Computed values

DFT-HSE06 gives KAuS5 (space group Ibam) a computed energy band gap of 2.62 eV.